SrAl2H2 (P-3m1, trigonal)
functional: r2SCAN
plasma frequency: 1.38 eV
rms Fermi velocity: 5.03 ×10⁵ m/s
resistivity times mean free path: 136 ×10⁻¹⁶ Ω m²
lowest plasma frequency: 1.17 eV
highest plasma frequency: 1.47 eV
resistivity times mean free path along best axis: 125 ×10⁻¹⁶ Ω m²

La2Co3RuGe4 (P-4m2, tetragonal)
functional: PET-OMat-S (machine-learned potential)
formation energy: -0.60 eV per atom